Computed values

Calculations on AuBiPb in Fddd with MACE-MPA-0 (machine-learned potential) yield a cell volume of 1292 Å³ and a number of formula units Z of 16.

With PET-OMAD-S+D3(BJ) (machine-learned potential), we obtain for CaMgSe$_{2}$ in Cmcm a cell volume (Z = 4) of 381.0 Å³.

Calculations on Mg2Pb in Fm-3m with r2SCAN meta-GGA yield a cell volume of 318.6 Å³ and a number of atoms in the cell of 12.

Calculations on Cd$_{3}$HgSSe$_{3}$ in Pm with Stillinger-Weber (force field) yield a cell volume of 216.6 Å³ and a number of atoms in the cell of 8.

Calculations on Al$_{4}$SSe$_{3}$Te$_{2}$ in C2 with HISS yield a cell volume (20 atoms) of 522.3 Å³.

With r²SCAN+rVV10, we obtain for MnS$_{4}$Sb$_{2}$ in Ibam a cell volume of 737.5 Å³, a number of formula units Z of 4 and a volume per atom of 26.34 Å³.

With SevenNet-0 (machine-learned potential), we obtain for Fe$_{2}$NiRu in P4/mmm a cell volume of 49.98 Å³ and a number of atoms in the cell of 4.

With r2SCAN meta-GGA, we obtain for HfNSc in P$\bar{6}$m2 a cell volume of 92.65 Å³ and a number of formula units Z of 2.

With MACE-MPA-0 (machine-learned potential), we obtain for Ag$_{2}$PdY$_{3}$ in P4/mmm a cell volume of 141.2 Å³, a number of formula units Z of 1 and a volume per atom of 23.53 Å³.

With HSE06 hybrid DFT, we obtain for CaHO$_{2}$V in P4/mmm a cell volume of 52.65 Å³ and a number of formula units Z of 1.

Calculations on AuCuO$_{4}$Rb$_{2}$ in Amm2 with DFT (PBEsol) yield a cell volume of 328.4 Å³, a number of atoms in the cell of 16 and a volume per atom of 20.52 Å³.

With r²SCAN+rVV10, we obtain for Ga4As2O9 in P321 a cell volume of 179.4 Å³ and a number of atoms in the cell of 15.